Task: estimate the r2SCAN result for CdPPt₅ (space group P4/mmm, no. 123).
Answer: K_0 219 GPa

Task: estimate the r2SCAN result for CoTa₄Zn (space group P4/mcc, no. 124).
Answer: K_0 208 GPa

Q: What does HSE06 give for Be₃Se₂Te₄Zn₃ (space group P1, no. 1)?
A: The K_0 is 58 GPa.

Q: What does r2SCAN give for Ca₃O₆Ta (space group R3̄, no. 148)?
A: The K_0 is 110 GPa.

Task: estimate the r2SCAN result for N₄Sc₄Ti (space group I4/m, no. 87).
Answer: K_0 178 GPa

Q: What does r2SCAN give for CoFe₂S₃ (space group Pmmn, no. 59)?
A: The K_0 is 24 GPa.

Q: What does r2SCAN+rVV10 give for MgSnTe2 (space group R-3m)?
A: The K_0 is 49 GPa.

Task: estimate the r2SCAN+rVV10 result for MnTiTe3 (space group R-3).
Answer: K_0 49 GPa

Q: What does r2SCAN+U give for Mn₃Ni₂O₂₄P₆V (space group P1, no. 1)?
A: The K_0 is 145 GPa.

Task: estimate the EAM (force field) result for CuPt₆Zr (space group P4/mmm, no. 123).
Answer: K_0 201 GPa

Task: estimate the PET-OMAD-S (machine-learned potential) result for Si₅Sn (space group Cmc2₁, no. 36).
Answer: K_0 67 GPa

Task: estimate the EAM (force field) result for Ag₃Al₅ (space group Cm, no. 8).
Answer: K_0 99 GPa